Calculated properties

tetragonal Mn3RuRh12 (space group #123) by r²SCAN -> average Bader charge of Mn 0.91 e, average Bader charge of Ru 0.25 e, average Bader charge of Rh -0.25 e
Li6Hf2O7 (space group C2/c) by r²SCAN -> average Bader charge of Li 0.89 e, average Bader charge of Hf 2.66 e, average Bader charge of O -1.52 e
monoclinic PdS2O7 (space group #14) by r²SCAN -> average Bader charge of Pd 1.32 e, average Bader charge of S 4.00 e, average Bader charge of O -1.33 e
C16H12N2O (space group P21) by r2SCAN+rVV10 -> average Bader charge of C 0.12 e, average Bader charge of H 0.06 e, average Bader charge of O -1.19 e, average Bader charge of N -0.74 e